Formula & Space group & System & Method & Result \\
\hline
cubic ZrFeRhGa & F-43m & (001)-plane biaxial strain: +0.75% & r²SCAN & V/N 14.7 Å³ per atom \\
monoclinic Fe2C2N3H3F5 & C2/c & - & r²SCAN & highest lattice vibrational frequency 3324 cm-1; phonon band center 723 cm-1; Debye temperature θ_D from the average phonon frequency 1387 K; max. phononic bandgap width 1723 cm-1; vibrational zero-point energy 134.5 meV/atom; gravimetric heat capacity at constant volume (298 K) 0.804 J g⁻¹ K⁻¹ \\
monoclinic C10H8BrS8 & C2/c & - & r²SCAN+rVV10 & worst-axis resistivity scaling figure of merit ρ_0 × λ 567 ×10⁻¹⁶ Ω m² \\
rock-salt magnesium oxide & - & argon hopping between interstitial positions, neutral & HSE06 & ΔE_m for 3D migration 0.46 eV \\